Cr2MnAs2 [Imm2] / r2SCAN+rVV10 / net moment per formula unit: 0.00 μB
Li3VO4 [Pmn21] / r2SCAN+U / net moment per formula unit: 0.00 μB
dicobalt boride [I4/mcm] / hybrid DFT (HSE06) (remark: in its own antiferromagnetic order) / net moment per formula unit: 0.00 μB
Mg5NiPt6 [Immm] / DFT (r2SCAN) (remark: the magnetic order is undecided) / magnetic moment per formula unit: 0.00 μB
PrAgSb2 [P4/nmm] / hybrid DFT (HSE06) (remark: other calculations of this phase find no net moment) / net magnetisation: 2.05 μB per formula unit
Ba3RhMn2O9 [R3m] / DFT (PBEsol) (remark: another spin order may be lower) / net magnetisation: 0.94 μB per formula unit
CuRuO4 [P21/c] / r2SCAN+U / total spin moment per formula unit: 0.69 μB
Ba4VTaO8 [C2/m] / DFT (r2SCAN) (remark: another spin order may be lower) / net moment: 1.72 μB/formula unit
PmSmMgSiO6 [P21] / DFT (r2SCAN) (remark: 4f moments left out) / magnetic moment: 0.00 μB/formula unit
Sc2TiBiO6 [R3] / DFT (r2SCAN) (remark: another spin order may be lower) / total magnetic moment: 1.0 μB per formula unit
perovskite sodium manganese trifluoride / r2SCAN+U / total spin moment: 0.00 μB/formula unit
Fe2Ga5Al [C2/m] / r2SCAN+rVV10 / net magnetic moment: 0.00 μB per formula unit
AlNSCl3 [C2/m] / HSE06+D3 / net magnetic moment: 0.00 μB per formula unit
lithium potassium molybdate [Cc] / DFT (r2SCAN) / magnetic moment: 0.00 μB per formula unit
Ce3PuO4Cl4 [P4mm] / r2SCAN+U / magnetic moment: 8.00 μB/formula unit
La3NdS4F4 [I4mm] / HSE12s (remark: another spin order may be lower) / magnetic moment per formula unit: 3.0 μB
Fe3Co2Ni [P-3m1] / DFT (PBE) / total spin moment: 12.43 μB/formula unit
Hf4CoGa [F-43m] / DFT (r2SCAN) / net magnetisation: 0.00 μB per formula unit
K3AgBr4 [Pm-3m] / optB86b-vdW / magnetic moment: 0.00 μB per formula unit
ZnNiCoO(PO4)2 [Pnma] / r2SCAN+U / total magnetic moment per formula unit: 1.00 μB
Zr6O [C2/m] / DFT (r2SCAN) / total magnetic moment: 0.00 μB/formula unit
Fe3Si2 [R-3m] / DFT (PBEsol) (remark: other calculations of this phase find no net moment) / net magnetic moment per f.u.: 4.58 μB
VCo [Pm-3m] / DFT (PBEsol) / net magnetic moment per f.u.: 1.82 μB
HgIn4Te2Se [P2/m] / HSEsol / net magnetic moment: 0.00 μB/formula unit
VO2 [I4/m] / LDA+U (remark: other calculations of this phase find no net moment) / net magnetic moment per f.u.: 1.00 μB
ZrTiTe [Pnma] / vdW-DF-cx / magnetic moment: 0.00 μB per formula unit
Gd2GeO5 [P21/c] / r2SCAN+rVV10 (remark: the magnetic order is undecided) / magnetic moment: 3.50 μB per formula unit
D03 triiron aluminide / DFT (PBEsol) / total magnetic moment per formula unit: 6.15 μB
EuRh2Sn [Cmcm] / DFT (PBE) / net moment per formula unit: 6.6 μB
MnFeCo2As2 [Pmc21] / DFT (r2SCAN) (remark: another spin order may be lower) / magnetic moment per formula unit: 6.44 μB
Ca2Pt2Sn3 [Cmcm] / r2SCAN+rVV10 / total spin moment per formula unit: 0.00 μB
Ag2TlSb [P-6m2] / DFT (r2SCAN) / magnetic moment: 0.00 μB per formula unit